First-principles data

r2SCAN meta-GGA run on barium palladium silver nitride (Ba6PdAg2N) [P21/c, No. 14] finished: product of resistivity and electron mean free path along the least favourable axis = 50.2 ×10⁻¹⁶ Ω m²
r2SCAN+rVV10 run on P6/mmm LaCu2(0001) on Fm-3m Au(111) finished: ideal work of separation (W_sep) = 2.52 J/m^2, shortest interatomic distance across the interface = 2.48 Å, contact potential difference Φ(LaCu2) − Φ(Au) = -0.808 eV
r2SCAN meta-GGA run on CoKC4O4 [C2/c, No. 15] finished: main component V_zz of the EFG tensor at K = 1.72 ×10²¹ V/m², asymmetry parameter η of the K EFG tensor = 0.65, magnitude of the K quadrupole coupling constant = 2.51 MHz, K NQR frequency ν_NQR (highest line) = 1.34 MHz, main component V_zz of the EFG tensor at Co = 0.98 ×10²¹ V/m², asymmetry parameter η of the Co EFG tensor = 0.54
r2SCAN+U run on lutetium manganese oxide (LuMn2O5) [Pbam, No. 55] finished: Curie-Weiss temperature θ_CW = 21 K [measured: Curie-Weiss temperature -415 K (single crystal, Curie-Weiss fit above 55 K, magnetic susceptibility)]
BEEF-vdW run on Zn4CdLi3Pd4Ba4 [R3m, No. 160] finished: cell volume per atom = 26.2 Å³ per atom
r2SCAN+rVV10 run on Ca4Au3Sb [Im-3m] finished: crystallographic density D_x = 7.46 g/cm³, energy above the convex hull of competing phases = 48 meV atom⁻¹, E_coh = 3.78 eV per atom, density of states at the Fermi level = 0.31 per eV per atom
r2SCAN with spin–orbit coupling run on SnO (tin(II) oxide) [Pmn21, No. 31], conduction electrons finished: Seebeck coefficient α for a doping density of 1e+18/cm³ at 900 K = -586 uV/K, Seebeck coefficient α for a doping density of 1e+19/cm³ at 900 K = -391 uV/K, Seebeck coefficient α for a doping density of 1e+20/cm³ at 900 K = -219 uV/K, Seebeck coefficient α for a doping density of 1e+21/cm³ at 900 K = -108 uV/K
r2SCAN+rVV10 run on melt-quenched amorphous Al–Zr–Ti–O (22.6 at.% Al, 9.3 at.% Zr, 5.2 at.% Ti and 62.9 at.% O) (remark: a learned potential made the glass) finished: mass density ρ_m = 3.96 g/cm³
HSE06 hybrid DFT run on bismuth nickel uranium oxide (BiNiUO6) [P-3, No. 147] finished: max abs(m) in Ni atomic spheres = 1.68 Bohr magnetons
r2SCAN+U run on lithium manganese titanium oxide (Li5Mn9TiO20) [P-1, No. 2], neutral V_O center, O-rich conditions finished: formation energy E_f = 2.67 eV
r2SCAN+rVV10 run on cobalt tantalum telluride (CoTaTe2) [P3m1, No. 156], at T = 600 K finished: a-axis phonon thermal conductivity κ_ph = 9.7 W/(m K), b-axis lattice thermal conductivity = 9.7 W/(m K), c-axis lattice thermal conductivity = 1.2 W/(m K)
r2SCAN meta-GGA run on Na3H2At [I4/mmm] finished: formation energy relative to the convex hull = 27 meV atom⁻¹, crystallographic density D_x = 3.68 g/cm³, E_form (SOC) = -0.552 eV per atom